Simulation summary

With DFT (PBEsol), we obtain for Si4Ge3Sn (P3m1, no. 156) (remark: without LO-TO splitting) a highest optical phonon frequency at Γ of 451 cm^-1.